[r2SCAN] hexagonal Ho₂O₃ (remark: not the ground state; doubtful: the cell isn't fully relaxed): unit cell volume = 67.00 Å³, number of formula units Z = 1, volume per atom = 13.40 Å³